Computed values

monoclinic La6TeSe2S3 (No. 12) / r2SCAN+rVV10 / ρλ product along the least favorable axis: 57.3 ×10⁻¹⁶ Ω m²
monoclinic SrCa2LaSe4 (No. 10) / r2SCAN+rVV10 / ρλ product along the least favorable axis: 37.4 ×10⁻¹⁶ Ω m²
hexagonal LaPdPtAl (No. 187) / r2SCAN / ρλ product along the least favorable axis: 21.1 ×10⁻¹⁶ Ω m²
SrLa2Sn2 (P4/mbm) / r2SCAN / ρλ product along the least favorable axis: 53.7 ×10⁻¹⁶ Ω m²
rhombohedral Sc2Zn16Sn (No. 160) / r2SCAN / ρλ product along the least favorable axis: 22.2 ×10⁻¹⁶ Ω m²
tetragonal CaCuZnGe2 (No. 119) / r2SCAN / ρλ product along the least favorable axis: 24.2 ×10⁻¹⁶ Ω m²
YAm4N5 (I4/m) / r2SCAN / ρλ product along the least favorable axis: 29.1 ×10⁻¹⁶ Ω m² / spin polarisation of the current: 100 %
trigonal Sc2PtGa3 (No. 156) / r2SCAN / ρλ product along the least favorable axis: 27.9 ×10⁻¹⁶ Ω m²
hexagonal Sc6RhBi2 (No. 189) / r2SCAN / ρλ product along the least favorable axis: 63.8 ×10⁻¹⁶ Ω m² / spin polarisation of the current: 53 %
orthorhombic BaCa2Au (No. 63) / r2SCAN / ρλ product along the least favorable axis: 25.4 ×10⁻¹⁶ Ω m² / spin polarisation of the current: 7 %
tetragonal In2TeSe (No. 141) / r2SCAN+rVV10 / ρλ product along the least favorable axis: 15.0 ×10⁻¹⁶ Ω m²
monoclinic Ag5SeF2 (No. 8) / r2SCAN / ρλ product along the least favorable axis: 66.5 ×10⁻¹⁶ Ω m²
tetragonal CaNiIn5 (No. 123) / r2SCAN / ρλ product along the least favorable axis: 18.1 ×10⁻¹⁶ Ω m²
hexagonal CaZn3Al2 (No. 191) / r2SCAN / ρλ product along the least favorable axis: 15.0 ×10⁻¹⁶ Ω m²
hexagonal La6RhBi2 (No. 189) / r2SCAN+rVV10 / ρλ product along the least favorable axis: 47.8 ×10⁻¹⁶ Ω m² / spin polarisation of the current: 6 %
tetragonal Sc2Mg2Hf (No. 139) / r2SCAN / ρλ product along the least favorable axis: 59.5 ×10⁻¹⁶ Ω m²
orthorhombic BaInGa2Ge (No. 44) / r2SCAN / ρλ product along the least favorable axis: 97.2 ×10⁻¹⁶ Ω m²
tetragonal Ba2ZnSn7 (No. 115) / r2SCAN / ρλ product along the least favorable axis: 150 ×10⁻¹⁶ Ω m²
rhombohedral BaMg4AgIn2 (No. 166) / r2SCAN / ρλ product along the least favorable axis: 38.5 ×10⁻¹⁶ Ω m²
monoclinic Ag5Au6Zn (No. 12) / r2SCAN / ρλ product along the least favorable axis: 11.4 ×10⁻¹⁶ Ω m²
hexagonal Mg2IrGa3 (No. 194) / r2SCAN / ρλ product along the least favorable axis: 16.7 ×10⁻¹⁶ Ω m²
tetragonal Y2Rh5ZnGe2 (No. 127) / r2SCAN / ρλ product along the least favorable axis: 83.0 ×10⁻¹⁶ Ω m²
Hf4AlC2S (P-6m2) / r2SCAN / ρλ product along the least favorable axis: 67.5 ×10⁻¹⁶ Ω m²
Mg5In4Ga2 (Pbam) / r2SCAN / ρλ product along the least favorable axis: 17.2 ×10⁻¹⁶ Ω m²